{"formula": "WO2", "sg": "Fm-3m", "xc": "hybrid DFT (HSE06)", "calculated bandgap energy [eV]": 2.21}
{"formula": "osmium trioxide difluoride (OsO₃F₂)", "sg": "P2₁/c, monoclinic", "xc": "r²SCAN+rVV10", "band gap pressure coefficient [meV/GPa]": -10.9, "calculated slope of E_g versus the natural logarithm of volume [eV]": 0.26, "calculated direct band gap deformation potential ∂E_g,dir/∂ln V [eV]": -0.11, "bulk modulus [GPa]": 23.5}
{"formula": "Ni₂MnIn", "sg": "Fm3̄m, cubic", "xc": "DFT (r2SCAN)", "real dielectric function ε_1(633 nm)": -2.4, "ε_2 at 633 nm": 14}
{"formula": "TaWIr₂", "sg": "P4/mmm, tetragonal", "xc": "DFT (r2SCAN)", "ħω_p [eV]": 7.42, "rms band velocity at the Fermi level [×10⁵ m/s]": 7.23, "resistivity–mean free path product (ρλ) [×10⁻¹⁶ Ω m²]": 6.88, "minimum plasma frequency [eV]": 7.19, "largest principal plasma frequency [eV]": 7.54, "best-axis ρλ [×10⁻¹⁶ Ω m²]": 6.43}
{"formula": "Fe2Al", "sg": "I41/amd", "case": "(110) surface, 7.6 Å film", "xc": "HISS", "total magnetic moment per atom [μ_B/atom]": 1.90}
{"formula": "Sr₂Zn₇Ga", "sg": "P4̄m2, tetragonal", "xc": "DFT (r2SCAN)", "CIELAB lightness L*": 88, "CIELAB a*": -5, "b*": 7, "CIE 1976 a,b chroma": 9}
{"formula": "PbCuOsO5", "sg": "C2/c", "xc": "r²SCAN+U", "N(E_F) with SOC [per eV per atom]": 0.10}
{"formula": "Sr₂AlGeP", "sg": "P2₁/m, monoclinic", "case": "point defect P(Ge), growth conditions giving the lowest defect formation energy", "xc": "r²SCAN+rVV10 with HSE06 band edges", "defect formation energy of the +1 charge state for E_F at the valence band edge [eV]": 0.26, "defect formation energy of the 0 charge state for E_F at the valence band edge [eV]": 0.92}
{"formula": "(100) CsAsTe₂ surface", "sg": "P2₁/c, monoclinic", "xc": "r²SCAN+rVV10", "E_vac − E_VBM [eV]": 4.15}
{"formula": "ZrCoNi", "sg": "Imma", "case": "(112) surface", "xc": "DFT (r2SCAN)", "specific surface energy [J/m2]": 2.32}
{"formula": "Ga₄BNP₄", "sg": "Cm, monoclinic", "case": "neutral point defect P(Ga) (site 3 of 4), cell size N_atoms = 30", "xc": "DFT-PBEsol", "calculated width of the largest electronic gap close to E_F [eV]": 0.475, "calculated E_gap (HOMO-LUMO) [eV]": 0.475}
{"formula": "Ta₂Se/3C-SiC (001) Schottky contact", "xc": "DFT (r2SCAN)", "interfacial energy σ [J/m2]": 1.04}
{"formula": "silver titanate (Ag₂TiO₃)", "sg": "C2/c, monoclinic", "xc": "DFT (r2SCAN)", "remark": "has imaginary modes; without LO-TO splitting", "highest Γ-point phonon frequency [cm-1]": 724}
{"formula": "Ag₃PbCl₂F₆", "sg": "C2/m, monoclinic", "xc": "hybrid DFT (HSE06)", "highest Ag on-site moment magnitude within atom-centered spheres [μB]": 0.34, "highest Cl on-site moment magnitude within atom-centered spheres [μB]": 0.12}
{"formula": "HfS2", "sg": "Fd-3m", "case": "at 300 K", "xc": "DFT (r2SCAN)", "cubic-to-harmonic force ratio in percent at classical thermal displacements": 17, "percentage share of four-phonon interactions in the scattering of heat-conducting phonons": 6, "Wigner coherence term as a percentage of total κ_L": 6}
{"formula": "Sr6YFe(BO3)6", "sg": "R-3", "case": "at 300 K", "xc": "r²SCAN+U", "κ_L along a in a single 100 nm grain [W/m·K]": 1.6, "κ_L ∥ b (within one 100 nm grain) [W/m·K]": 1.6, "intragranular κ_lat along the c axis (grain size 100 nm) [W/m·K]": 1.8}
{"formula": "Ca2Au4InGa3", "sg": "P-4m2", "xc": "DFT (r2SCAN)", "ħω_p (intraband, unscreened) [eV]": 5.68, "minimum unscreened plasma energy over polarizations [eV]": 4.61, "energy of the lowest plasmon mode [eV]": 10.99, "−Re(ε)/Im(ε) at a wavelength of 633 nm": 0.53, "absorptance averaged over the solar spectrum in the opaque limit [%]": 29, "luminous transmittance T_lum for a 10 nm thin film [%]": 27}
{"formula": "LiBa₃US₆", "sg": "R3̄c, rhombohedral", "xc": "r²SCAN+rVV10", "abs(m_spin) on U (SOC) [μB]": 1.07}
{"formula": "B20 cobalt monosilicide", "case": "Co 2p core-level photoemission, reference: CoTe2, in space group 164", "xc": "DFT (r2SCAN)", "core-level binding energy referenced to the Fermi level [eV]": 778.45, "ΔBE [eV]": 0.39, "initial-state component of the XPS chemical shift [eV]": 0.39, "screening correction to the initial-state core-level shift [eV]": 0.00}
{"formula": "Cmc21 Ag2GeS3(100) on Cmcm CaSO4(100)", "xc": "r²SCAN+rVV10", "separation work [J/m2]": 0.26, "shortest nearest-neighbour distance across the interface [Å]": 2.74, "interface dipole Δ [eV]": 0.09}
{"formula": "ScNi₂Cu", "sg": "P4/mmm, tetragonal", "xc": "DFT (r2SCAN)", "R(450 nm) [%]": 57, "R(550 nm) [%]": 64, "R(633 nm) [%]": 64, "R(650 nm) [%]": 64}
{"formula": "MnPt₂Te₆", "sg": "C2/m, monoclinic", "xc": "r²SCAN+rVV10", "principal EFG component V_zz at the Mn site [×10²¹ V/m²]": 1.02, "EFG asymmetry (Mn)": 0.47, "unsigned quadrupole coupling constant (QCC) of Mn [MHz]": 8.17, "Mn NQR frequency ν_NQR (highest line) [MHz]": 2.36}
{"formula": "Zr10Ge7", "sg": "P-31m", "xc": "DFT (r2SCAN)", "remark": "metallic, and in good metals electrons carry most of the heat", "electron thermal conductivity k_e at 300 K (WF law) [W/m·K]": 11, "Pugh's ratio B/G": 1.68, "v_l [km/s]": 5.73, "v_t [km/s]": 3.31, "average acoustic velocity [km/s]": 3.67, "Debye characteristic temperature [K]": 406, "κ_min [W/m·K]": 0.95}
{"formula": "Cs2PtHgBr6", "sg": "I4/mmm", "xc": "PET-OMat-S (machine-learned potential)", "remark": "without LO-TO splitting", "highest Γ-point phonon frequency [cm-1]": 225}